Crystal; Space group; Method; Result
Ti5NbO12; C2/m; DFT (r2SCAN); "unit-cell volume 384.1 Å³; number of atoms in the cell 36"
ZnLuRbTe3; Cmcm; r2SCAN+rVV10; "unit-cell volume 790.1 Å³; number of atoms in the cell 24"
H4Pb2CuO4Br2; P4mm; DFT (PBEsol); "unit-cell volume 199.2 Å³; number of formula units Z 1"
CuSrF4; I4/mcm; r2SCAN+U+rVV10; unit-cell volume (Z = 4) 333.8 Å³
MgNiMnF6; C2/m; DFT (PBE); unit-cell volume (36 atoms) 437.0 Å³
Ga2AlInP3As; Pm; GFN1-xTB (tight binding); "unit-cell volume 184.3 Å³; number of formula units Z 1; volume per atom 23.04 Å³"
InB3N4; Imm2; PET-OMat-S+D3(BJ) (machine-learned potential); "unit-cell volume 185.5 Å³; number of atoms in the cell 16; volume per atom 11.59 Å³"
zinc aluminum selenide; I-42m; hybrid DFT (HSE06); "unit-cell volume (14 atoms) 338.5 Å³; volume per atom 24.18 Å³"
MgZrIrIn; F-43m; DFT (PBEsol); "unit-cell volume 282.0 Å³; number of atoms in the cell 16"
Cd2Sr2As3; C2/m; DFT (PBEsol); "unit-cell volume 718.1 Å³; number of atoms in the cell 28"
AlAcSi2; P-3m1; DFT (r2SCAN); "unit-cell volume 186.2 Å³; number of formula units Z 2"
Ta2IrNi8; C2/m; DFT (r2SCAN); unit-cell volume (22 atoms) 264.3 Å³